First-principles data

mBEEF gives MgYAu2Hg2 (#164) a ΔH_f of -0.59 eV per atom.
DFT (r2SCAN) predicts that Y10Sn3Sb3 (P-62m) has a ΔH_f of -0.98 eV per atom.